DFT results

At the r2SCAN level, KNbWO6 (Ima2) shows an energy above the ground-state hull of 0.0 meV atom⁻¹, a cohesive energy E_c of 6.19 eV/atom, a crystal density of 4.81 g cm⁻³ and an energy of formation including the spin-orbit interaction of -2.593 eV/atom. At the r2SCAN with HSE06 band edges level, the K_Ba defect in Ruddlesden–Popper BaLa2In2O7 (remark: further charges may be stable) shows a zero-phonon line for electron capture in charge state 0 of 3.48 eV, a relaxation energy for electron capture in charge state 0 of 1.01 eV, an avg. phonon energy (e⁻ capture at q = 0) of 46 meV, a Huang–Rhys factor (lower bound) for electron capture in the 0 charge state of 22.2, a classical NMP barrier (e⁻ capture, initial charge state 0) of 1.51 eV and a luminescence band maximum for radiative capture of an electron by the defect with charge 0 of 2.47 eV. At the r2SCAN level, SrCuO2I (Cmcm) shows an energy above the ground-state hull of 1 meV atom⁻¹, a cohesive energy E_c of 4.16 eV/atom, a crystal density of 4.85 g cm⁻³ and an energy of formation including the spin-orbit interaction of -1.628 eV/atom. According to r2SCAN shifted to the HSE06 gap, MgCd4O5 (I-4) has a calculated excess of the optical onset over the energy gap of 0.01 eV, a direct optical absorption onset E_onset at 10 μm⁻¹ of 2.23 eV, an α_dir(589 nm) of 9.2 per μm and a limiting efficiency of a 0.5-micrometre-thick solar cell based on the direct absorption spectrum of 29.7 %. At the r2SCAN+rVV10 with HSE06 band edges level, P63/mmc sodium phosphide (0001) with an Im-3m sodium(100) overlayer (remark: this method failed a lab check: a barrier's change between two metals on one substrate) shows a φ_Bn of -0.166 eV and a φ_Bp of 1.32 eV. At the r2SCAN level, CmCr2B6 (Immm) shows a B–B nearest-neighbor distance of 1.75 Å, a first-neighbor distance r(Cr–B) of 2.11 Å and a closest curium–boron separation of 2.80 Å. According to HSE06, the Si_Ga-Zn_Ga associate in wurtzite gallium(III) nitride (remark: shallow levels aren't counted) has a sole stable charge state q of 0 e. At the r2SCAN level, HfTi4Ir (C2/m) shows a maximum ρλ over the transport axes of 24.2 ×10⁻¹⁶ Ω m². According to r2SCAN, Sc3Ir5Si2 (P4/mbm) has an intraband plasma frequency of 4.41 eV, an RMS Fermi velocity of 6.88 ×10⁵ m/s, a ρλ of 18.2 ×10⁻¹⁶ Ω m², a lowest Drude plasma frequency of 1.34 eV, a maximum plasma frequency of 7.40 eV and a product of resistivity and electron mean free path along the most favourable axis of 6.75 ×10⁻¹⁶ Ω m². According to r2SCAN, LaMg2Pd4Zn (R-3m) has a volume per atom of 18.3 Å³ per atom. At the r2SCAN level, TlPuO2(CO3) (P63/mmc) shows an E(VB) − E(VB−1) in the spin channel of the valence-band maximum of 0.00 eV. At the r2SCAN + SOC level, electron transport in arsenopyrite-type FeAsSe (remark: The undoped crystal's own electrons and holes change the coefficient by 10 μV/K or more up to 10¹⁹ per cm³ at 600 K and up to 10²⁰ at 900 K, and the second set's often at heavier doping and lower temperature too. Those values hang on the gap, and on giving electrons and holes the same relaxation time. r2SCAN usually makes a gap too narrow) shows a Seebeck coefficient at 900 K and a carrier concentration of 1e+18 cm⁻³ of -96 μV K⁻¹, a Seebeck coefficient at 900 K and a carrier concentration of 1e+19 cm⁻³ of -148 μV K⁻¹, a Seebeck coefficient at 900 K and a carrier concentration of 1e+20 cm⁻³ of -352 μV K⁻¹ and a Seebeck coefficient at 900 K and a carrier concentration of 1e+21 cm⁻³ of -233 μV K⁻¹. According to r2SCAN, Ca2Co2Rh2IrB4 (Fmmm) has an abs(C_Q) for Co of 24.1 MHz, a highest NQR transition frequency for Co of 5.06 MHz, a principal EFG component V_zz at the Rh site of 12.7 ×10²¹ V/m², an asymmetry parameter of the electric field gradient at Rh of 0.51, a principal EFG component V_zz at the B site of 0.81 ×10²¹ V/m² and an asymmetry parameter of the electric field gradient at B of 0.64. At the r2SCAN level, Na2LaBiSe4 (P2/m) (remark: without LO-TO splitting) shows a highest Γ-point phonon frequency of 180 cm-1. At the r2SCAN level, Hf2MoGa (P4/mmm) shows a maximum ρλ over the transport axes of 21.2 ×10⁻¹⁶ Ω m². According to r2SCAN+rVV10, C15H14O6 (P21) has a hole mass 2° off the c-axis of 8.6 m_e, an effective hole mass parallel to b of 16 m_e and a m_h at 2° to the (100) plane normal of 26 m_e. At the r2SCAN+rVV10 level, RaSrPo2 (R-3m) shows a formation energy of -1.75 eV/atom. According to r2SCAN, NaNF (P21/c) has an energy above the ground-state hull of 63 meV atom⁻¹, a cohesive energy E_c of 4.16 eV/atom and a crystal density of 2.12 g cm⁻³. At the r2SCAN+rVV10 level, copper(I) oxide (Cu2O) (Pn-3m) shows a phonon thermal conductivity κ_ph in the direction where it is highest, from the Boltzmann equation with r2SCAN at 300 K of 3.48 W/mK. According to r2SCAN, bismuth antimonate (BiSbO4) (Cmcm) has an average QTAIM charge of Bi of 2.03 e, an average QTAIM charge of Sb of 3.19 e and an average QTAIM charge of O of -1.30 e. According to r2SCAN, SrPdZnGa2 (I-4m2) has a calculated electronic band gap of 0.00 eV. According to PBEsol, Ga2Al3P3As2 (R3m) has a volume per atom of 21.3 Å³ per atom. According to r2SCAN+rVV10 shifted to the HSE06 gap, K3MgIn3Cl8 (R-3m) has a RI at 589 nm (polarization ⊥ c) of 1.83 and a refractive index along the c axis at 589 nm of 1.86. According to r2SCAN, InAl2N3 (Cc) (temp. 300 K) has a κ_lat of 61 W/mK, a monoisotopic lattice thermal conductivity of 61 W/mK, a lattice thermal conductivity of a polycrystal with 100 nm grains of 17 W/mK, a thermal diffusivity of the lattice of 26 mm²/s, a volumetric heat capacity at constant volume of 2.31 MJ/(m³ K) and a mode-heat-capacity-weighted average anharmonic linewidth as a percentage of frequency of 0.33. At the SevenNet-l3i5 (machine-learned potential) level, the Pd_Cu defect in YCuOSe (P4/nmm) (1-in-8 replacement) shows a substitution energy of 0.30 eV. At the r2SCAN level, NbIrPd (Cmcm) shows an interband imaginary permittivity ε″ at 0.5 eV of 27, an interband imaginary permittivity ε″ at 0.75 eV of 33, an interband imaginary permittivity ε″ at 1 eV of 40, an interband imaginary permittivity ε″ at 1.25 eV of 37, an interband imaginary permittivity ε″ at 1.5 eV of 28 and an interband imaginary permittivity ε″ at 2 eV of 30. According to PBEsol, HfFeIrIn (F-43m) has an electronic DOS in a window of about ±0.2 eV centered on the Fermi energy of 0.256 states/eV per atom, an average v_F of 2.460 10⁵ m/s, an isotropic shear modulus μ (Hill approximation) of 98.48 GPa, a VRH Young's modulus of 254.4 GPa, an elastic tensor component C11 of 306.9 GPa and an elastic tensor component C12 of 152.2 GPa. According to r2SCAN+rVV10, Cs3Nd2ErSe6 (C2/m) (remark: 4f levels left out) has an energy above the ground-state hull of 6 meV atom⁻¹ and a crystal density of 5.54 g cm⁻³. At the PBEsol level, LiLa2CuO2Te2 (P-4m2) shows a direction-averaged hole mass m_h (harmonic mean) of 0.443 m_e, an isotropic shear modulus μ (Hill approximation) of 38.06 GPa, a VRH Young's modulus of 96.09 GPa, an elastic tensor component C11 of 141.2 GPa and an elastic tensor component C12 of 41.05 GPa. At the r2SCAN+rVV10 level, C6H5CuN4O2S (P21/c) shows an effective mass of electrons of 5.00 m_e. According to r2SCAN+U, AgMgPuCl6 (P-31c) has a Pu-projected spin moment magnitude from a calculation with spin-orbit coupling of 4.56 μ_B and a net spin moment μ_S from a spin-orbit calculation of 4.86 μB per formula unit. According to r2SCAN, Ca2MgPd4Sn3 (P-4m2) has a real permittivity ε′ at 633 nm of -10 and a dielectric loss factor ε″ at 633 nm wavelength of 8.5.